Simulation summary

Crystal & Symmetry & Case & Method & Exfoliation energy (HSE06, no vdW correction) [meV Å⁻²] \\
\hline
Bi3 Zr1 & P21/m & scheme: MBD-FI, parts: layers & HSE06 without dispersion (on r²SCAN+D4's structures) & 12.5 \\
AlAsSe3 & Cmc21 & scheme: MBD-FI, parts: layers & HSE06 without dispersion (on r²SCAN+rVV10's structures) & -1.1 \\